Calculated properties

r2SCAN+U gives a neutral O-site vacancy in CaV2O4 (P2_1/c) (in the oxygen-rich limit, 4e position at fractional coordinates 0.25, 0.57, 0.08) a change of net moment of 0.0 μB. r2SCAN gives a neutral Zn-site vacancy in Cd3ZnS4 (P-43m) (μ_Zn at the Zn-rich limit) a change of net moment of 0.0 μB. r2SCAN+U predicts that a neutral La-site vacancy in orthorhombic LaTiO3 (Pnma) (μ_La at the La-rich limit) has a change of net moment of 1 μB. r2SCAN predicts that a neutral Sc-site vacancy in Cu2Sc2O5 (Pna2_1) (4a site (0.21, 0.28, 0.39), Sc-rich conditions) has a change of net moment of 1 μB. r2SCAN+U predicts that a neutral Ba-site vacancy in Ba2VO4 (P2_1/c) (in the barium-rich limit, 4e position at fractional coordinates 0.32, 0.66, 0.58) has a change of net moment of -2 μB. r2SCAN gives a neutral Pd-site vacancy in Sr3PdGa10O20 (C2/m) (μ_Pd at the Pd-rich limit) a change of net moment of 0.0 μB. r2SCAN+U predicts that a neutral O-site vacancy in ZnV3O8 (Iba2) (8c position, (x, y, z) = (0.22, 0.42, 0.35), oxygen-rich environment) has a change of net moment of 2 μB.